Compound & Symmetry & Method & Remark & Result \\
\hline
As2Mg6Mn & P3 & r2SCAN+SOC & another spin order may be lower & magnetic moment 3.68 μB/formula unit \\
Co4GeSi & Pmn21 & r2SCAN+rVV10 & - & total spin moment 3.18 μB per formula unit \\